Computed values

crystal	symmetry	functional	calculated band gap [eV]
NiV₂(NH₃)₂O₆	Pnma, orthorhombic	r²SCAN+U	2.03
Hf₇ZrO₁₆	I4̄m2, tetragonal	DFT-r2SCAN	5.10
Cs2Ag2GeS4	Fddd	DFT-HSE06	3.08
Mg₆SnAl	P4/mmm, tetragonal	LAK	0.00